Computed values

## lanthanum copper oxysulfide (LaCuOS) [P4/nmm, tetragonal], N at the O position
HSE06 hybrid DFT results
transition level above valence band (0/-1): 0.04 eV
transition level below conduction band (0/-1): 2.85 eV

## alpha-trisilicon tetranitride, Cr at the Si position, Wyck. 6c, x/a = 0.08, y/b = 0.51, z/c = 0
r2SCAN with HSE06 band edges results
transition level above valence band (-1/-2): 4.86 eV
transition level below conduction band (-1/-2): 1.27 eV